Calculated properties

Calculations on the (101) surface of ZrIn (P4/mmm) (ending in ZrIn over ZrIn) with r2SCAN meta-GGA yield a γ_surf of 1.3 J m⁻².
With r2SCAN+U+rVV10, we obtain for Na4NiI6F (Cm) a Ni-site μ_spin magnitude (incl. SOC) of 1.52 μB.